DFT results

r2SCAN+rVV10 predicts that LiScGeSe3 (P2_1/m, #11) has a nearest-neighbour bond length d(Ge–Se) of 2.52 Å, a nearest-neighbour bond length d(Sc–Se) of 2.69 Å and a nearest-neighbour bond length d(Li–Se) of 2.70 Å.